Calculated properties

When ordered Cd0.8Zn0.2S0.2Se0.8 [R3m, No. 160] is calculated with r2SCAN meta-GGA, the cell volume (hexagonal axes) is 806.5 Å³ and the number of atoms in the cell is 30.

When Li8PbO6 [R-3, No. 148] is calculated with DFT (PBEsol), the cell volume (hexagonal axes) is 415.1 Å³, the number of atoms in the cell is 45 and the volume per atom is 9.224 Å³.

We ran r2SCAN meta-GGA on Sr3Mg16 [P6_3/mmc, No. 194] and found that its cell volume (Z = 2) is 1022 Å³.

We ran r2SCAN meta-GGA on Mn2InGa [P4/mmm] and found that its cell volume is 65.55 Å³ and its number of formula units Z is 1.

When LiLuNiPb [F-43m, No. 216] is calculated with MACE-MPA-0+D3(BJ) (machine-learned potential), the cell volume is 266.0 Å³ and the number of atoms in the cell is 16.

We ran PET-OMat-S (machine-learned potential) on URe2 [Cmcm] and found that its cell volume (24 atoms) is 435.9 Å³.

We ran PET-OMat-S+D3(BJ) (machine-learned potential) on RbBaSb [P4/nmm, No. 129] and found that its cell volume is 299.2 Å³ and its number of formula units Z is 2.

When Cs3TlPb2(CO3)2AtF3 [P-6m2] is calculated with r2SCAN meta-GGA, the cell volume (18 atoms) is 402.3 Å³ and the volume per atom is 22.35 Å³.

When MnGe2O6 [P42/mnm] is calculated with r2SCAN meta-GGA, the cell volume (18 atoms) is 167.2 Å³.

We ran PET-OMAD-S (machine-learned potential) on Mg3BeO4 [Cm, No. 8] and found that its cell volume is 169.3 Å³ and its number of formula units Z is 2.

When C13H10CrO5S [P-1, No. 2] is calculated with r2SCAN+rVV10, the cell volume is 656.4 Å³ and the number of formula units Z is 2.

When TaSiC2 [R3m, No. 160] is calculated with DFT (PBEsol), the cell volume (hexagonal axes) is 145.7 Å³ and the number of atoms in the cell is 12.